Computed values

Q: What does DFT (r2SCAN) give for SiGe in P-6m2?
A: The longitudinal sound speed in the polycrystalline material is 6.578 km s⁻¹, the S-wave velocity of the polycrystalline material is 4.022 km s⁻¹ and the elastic-constant Debye temperature TD is 476.9 K.

Q: What does DFT-PBEsol give for Bi4SrBa3Cs4 in I-42m?
A: The longitudinal sound speed in the polycrystalline material is 1.962 km s⁻¹, the S-wave velocity of the polycrystalline material is 1.032 km s⁻¹ and the elastic-constant Debye temperature TD is 92.23 K.

Task: estimate the DFT-PBEsol result for Ni3Co3NbTa in Amm2.
Answer: longitudinal sound speed in the polycrystalline material 6.047 km s⁻¹, S-wave velocity of the polycrystalline material 3.203 km s⁻¹ and elastic-constant Debye temperature TD 469.7 K

Task: estimate the DFT-PBEsol result for W3MoC4 in Cm.
Answer: longitudinal sound speed in the polycrystalline material 5.235 km s⁻¹, S-wave velocity of the polycrystalline material 2.738 km s⁻¹ and elastic-constant Debye temperature TD 410.9 K